r2SCAN+rVV10 predicts that Au₂CaSe₄Sn (space group I222) has a single-layer electron affinity of 3.80 eV, a vertical distance between the top and bottom atoms of a layer of 3.26 Å, a repeat distance per layer in the bulk of 4.44 Å and a min. interlayer contact length of 3.33 Å.

r2SCAN+rVV10 predicts that Lu2CI2 (space group P-3m1) has a single-layer electron affinity of 4.38 eV, a vertical distance between the top and bottom atoms of a layer of 6.73 Å, a relaxation strain of the exfoliated layer of 0.0 %, a repeat distance per layer in the bulk of 10.30 Å and a min. interlayer contact length of 4.17 Å.